compound & space group & method & remark & result \\
\hline
Rb$_{3}$Y$_{2}$Ta$_{3}$O$_{12}$ & Cm, No. 8 & DFT (r2SCAN) & - & conventional cell volume 563.2 Å³; number of atoms in the cell 40; volume per atom 14.08 Å³ \\
Sc$_{2}$InAlN$_{4}$ & R-3m, No. 166 & DFT (r2SCAN) & - & conventional cell volume (hexagonal axes, 24 atoms) 262.1 Å³; volume per atom 10.92 Å³ \\
tungsten dioxydichloride & Fmm2, No. 42 & r2SCAN+rVV10 & - & conventional cell volume 412.4 Å³; number of formula units Z 4 \\
AgPbFeF$_{6}$ & P-31c, No. 163 & PBE+U & - & conventional cell volume (Z = 2) 299.0 Å³ \\
AgZn$_{2}$InO$_{4}$ & I-42m, No. 121 & r2SCAN+D4 & - & conventional cell volume (16 atoms) 218.2 Å³; volume per atom 13.64 Å³ \\
YAgSeTe & R-3m & DFT (r2SCAN) & - & conventional cell volume (hexagonal axes) 655.7 Å³; number of formula units Z 6 \\
ferric oxychloride & Pmmn, No. 59 & r2SCAN+U+rVV10 & - & conventional cell volume 98.46 Å³; number of formula units Z 2; volume per atom 16.41 Å³ \\
TaNb & Pm-3m, No. 221 & DFT (r2SCAN) & - & conventional cell volume 36.06 Å³; number of formula units Z 1; volume per atom 18.03 Å³ \\
PtFe$_{15}$ & Pm-3m, No. 221 & DFT (r2SCAN) & - & conventional cell volume 192.6 Å³; number of atoms in the cell 16; volume per atom 12.04 Å³ \\
SrGe$_{2}$Se$_{3}$ & P-3m1, No. 164 & DFT-PBEsol & - & conventional cell volume 146.3 Å³; number of formula units Z 1 \\
Ca$_{2}$RhAuN & P4/mmm, No. 123 & SG4 & - & conventional cell volume (5 atoms) 92.44 Å³ \\
indium orthoniobate & C2/m, No. 12 & DFT (r2SCAN) & - & conventional cell volume (24 atoms) 343.7 Å³; volume per atom 14.32 Å³ \\
AlHf4N3 & P63/mmc & r2SCAN+rVV10 & - & conventional cell volume 216.3 Å³; number of formula units Z 2 \\
ScMoFe$_{4}$ & F-43m, No. 216 & DFT (r2SCAN) & doubtful & conventional cell volume (Z = 4) 328.6 Å³ \\
HfMo$_{2}$ & Fd-3m, No. 227 & PET-OMat-S (machine-learned potential) & - & conventional cell volume (24 atoms) 433.3 Å³ \\
NbNi & P4/nmm, No. 129 & hybrid DFT (HSE06) & - & conventional cell volume 57.05 Å³; number of atoms in the cell 4 \\